tetragonal intermetallic MoCuNi$_{2}$ in I4/mmm, #139; HISS; cell volume (Z = 2): 93.35 Å³; volume per atom: 11.67 Å³
rhombohedral Ca$_{3}$TeO$_{6}$ (calcium orthotellurate) in R$\bar{3}$, #148; LDA; cell volume V (hexagonal axes, 30 atoms): 383.9 Å³
tetragonal barium iridium phosphide BaIr$_{2}$P$_{2}$ in I4/mmm, #139; GGA-PBEsol; unit-cell volume (10 atoms): 194.3 Å³
ZrIrGa2 in Cmcm; r²SCAN; unit-cell volume (16 atoms): 265.8 Å³; volume per atom: 16.61 Å³
cubic magnesium zinc oxide Mg$_{3}$ZnO$_{4}$ in Pm$\bar{3}$m, #221; r2SCAN+D4; unit-cell volume: 74.70 Å³; number of formula units Z: 1; volume per atom: 9.338 Å³
TiMoN in Imma; GGA-PBEsol; cell volume (12 atoms): 141.3 Å³
UCoAl4 in P-62m; r²SCAN; cell volume V (18 atoms): 296.3 Å³
monoclinic Ag1 Be1 Cs2 Cu2 F10 in Cm, #8; r2SCAN+U; unit cell volume: 508.5 Å³; number of atoms in the cell: 32
trigonal manganese zinc arsenide Mn$_{2}$ZnAs$_{2}$ in P$\bar{3}$m1, #164; PBE+U; unit cell volume (5 atoms): 102.2 Å³
Rb3KMg2Cl8 in P-3m1; r2SCAN+rVV10; volume of the unit cell: 445.8 Å³; number of formula units Z: 1
orthorhombic strontium bismuth indium sulfide Sr$_{2}$BiInS$_{5}$ in Cmc2$_{1}$, #36; r2SCAN+rVV10; unit cell volume (36 atoms): 897.5 Å³
tetragonal iron palladium platinum boride Fe$_{4}$PdPtB$_{4}$ in P4/m, #83; GGA-PBEsol; volume of the conventional unit cell: 94.21 Å³; number of formula units Z: 1; volume per atom: 9.421 Å³
Hf4AlC3 in P63/mmc; r²SCAN; unit cell volume (Z = 2): 233.1 Å³; volume per atom: 14.57 Å³
hexagonal scandium niobium nitride ScNbN$_{2}$ in P6$_{3}$/mmc, #194; r²SCAN; unit cell volume (8 atoms): 86.40 Å³
rhombohedral cadmium tin fluoride CdSnF$_{4}$ in R$\bar{3}$m, #166; rev-vdW-DF2; unit-cell volume (hexagonal axes, Z = 3): 267.5 Å³
orthorhombic barium rhodium phosphide BaRh$_{5}$P$_{2}$ in Immm, #71; r²SCAN; unit cell volume: 262.2 Å³; number of formula units Z: 2
Ti$_{5}$Al$_{2}$C$_{3}$ MAX phase; r²SCAN; unit cell volume (hexagonal axes, 30 atoms): 394.4 Å³
Al2Ti4O11 in P-1; rVV10; unit-cell volume: 237.0 Å³; number of atoms in the cell: 17
Cu3Ta2O8 in P-1; GGA-PBEsol (remark: not the ground state); unit cell volume (13 atoms): 149.3 Å³
BaCaAu2Si2 in Pmm2; PET-OMAD-S (machine-learned potential); cell volume V (6 atoms): 143.9 Å³
ZrC in R3m; MACE-MPA-0 (machine-learned potential); unit cell volume (hexagonal axes, Z = 21): 678.6 Å³; volume per atom: 16.16 Å³
Zr2Pd4HgAu in Cmmm; r²SCAN; cell volume (16 atoms): 272.9 Å³
orthorhombic calcium nickel silicide CaNi$_{4}$Si in Cmmm, #65; r²SCAN; unit-cell volume: 160.4 Å³; number of formula units Z: 2
CrIBr2 in P-1; r2SCAN+rVV10; cell volume (8 atoms): 234.3 Å³
monoclinic zinc tin sulfide Zn$_{4}$SnS$_{6}$ in Cc, #9; MACE-MPA-0 (machine-learned potential); cell volume: 997.7 Å³; number of atoms in the cell: 44; volume per atom: 22.68 Å³
Ta2Pd in I4/mmm; AM05; volume of the unit cell: 98.35 Å³; number of atoms in the cell: 6
monoclinic F15 H12 In2 N3 Zn5 in C2, #5; r²SCAN; cell volume V (74 atoms): 692.6 Å³
trigonal AlSbO$_{4}$ (aluminum antimonate) in P3$_{2}$21, #154; SevenNet-l3i5+D3(BJ) (machine-learned potential); cell volume (18 atoms): 266.1 Å³; volume per atom: 14.78 Å³
Ba4Ti4P7N in I-42m; GGA-PBEsol; volume of the conventional unit cell (Z = 2): 744.2 Å³; volume per atom: 23.25 Å³
trigonal Hf2 Pt1 S3 Se3 in P3m1, #156; vdW-DF3-opt2; conventional cell volume: 199.1 Å³; number of atoms in the cell: 9
cubic ordered AlSb$_{0.25}$As$_{0.75}$ in P$\bar{4}$3m, #215; PET-OMAD-S (machine-learned potential); conventional cell volume (8 atoms): 195.1 Å³
Rb2Si3B2O10 in Fdd2; r²SCAN; unit cell volume (136 atoms): 1771 Å³